{"formula": "GaAg₃", "sg": "Pm3̄m, #221", "xc": "DFT-PBEsol", "volume [Å^3/atom]": 16.4}
{"formula": "CdCu₂O₃", "sg": "Pmmn, #59", "xc": "DFT-r2SCAN", "volume [Å^3/atom]": 11.8}
{"formula": "Tl₇SbSe₆", "sg": "R3, #146", "xc": "r2SCAN+rVV10", "volume [Å^3/atom]": 31.1}
{"formula": "AlTa₄Ge", "sg": "I422, #97", "xc": "DFT (LDA)", "volume [Å^3/atom]": 16.2}
{"formula": "Sc3Ir2Mg3", "sg": "P-62m", "xc": "r2SCAN+SOC", "volume [Å^3/atom]": 19.7}
{"formula": "ZnAuPd", "sg": "Cm, #8", "case": "(001)-plane biaxial strain: -0.75%", "xc": "DFT (LDA)", "volume [Å^3/atom]": 14.4}
{"formula": "Cd₃MgSi₄P₈", "sg": "C2, #5", "xc": "HSEsol", "volume [Å^3/atom]": 20.7}
{"formula": "C₃₂H₂₀Br₄N₆NiS₄", "sg": "P1̄, #2", "xc": "r2SCAN+rVV10", "volume [Å^3/atom]": 12.3}
{"formula": "BaLa2O2", "sg": "I4/mmm", "xc": "r2SCAN+rVV10", "volume [Å^3/atom]": 33.4}
{"formula": "In₄NSb₃", "sg": "Cm, #8", "xc": "PET-OMat-S (machine-learned potential)", "volume [Å^3/atom]": 30.3}
{"formula": "Sr2BeN2", "sg": "C2/m", "xc": "DFT-HSE06", "volume [Å^3/atom]": 17.6}
{"formula": "AuAg₂Pt₂Ba", "sg": "Cccm, #66", "xc": "DFT-r2SCAN", "volume [Å^3/atom]": 21.0}
{"formula": "AgY₆Si₂S₁₄", "sg": "P1, #1", "xc": "DFT-r2SCAN", "volume [Å^3/atom]": 20.9}
{"formula": "AgAlTeS", "sg": "I4̄2d, #122", "case": "randomly mixed alloy", "xc": "r2SCAN+rVV10", "volume [Å^3/atom]": 25.1}
{"formula": "Cu₂Pd", "sg": "C2/m, #12", "xc": "DFT-r2SCAN", "volume [Å^3/atom]": 12.7}
{"formula": "TaSr₂KO₅", "sg": "Immm, #71", "xc": "DFT-r2SCAN", "volume [Å^3/atom]": 15.8}